Simulation summary

Calculations on ScTi4N5 (R-3m) with linear response in r2SCAN yield an electron-phonon coupling parameter λ_el-ph of 0.67.
Calculations on ScHf3 (Cmcm) with linear response in r2SCAN yield an electron-phonon coupling parameter λ_el-ph of 0.32.
Calculations on CoNiP6 (C2/m) (spin-orbit: if heavy) with linear response in r2SCAN yield an electron-phonon coupling parameter λ_el-ph of 0.49.
Calculations on Ru2GeP (P21/c) with linear response in r2SCAN yield an electron-phonon coupling parameter λ_el-ph of 0.27.
Calculations on Mo3S4 (R-3) with linear response in r2SCAN yield an electron-phonon coupling parameter λ_el-ph of 1.32.
Calculations on Nb7Mo2 (Immm) with linear response in r2SCAN yield an electron-phonon coupling parameter λ_el-ph of 1.17.
With linear response in r2SCAN, we obtain for MgB (R-3m) an electron-phonon coupling parameter λ_el-ph of 0.40.
Calculations on Y3AlN (Pm-3m) with linear response in r2SCAN yield an electron-phonon coupling parameter λ_el-ph of 0.22.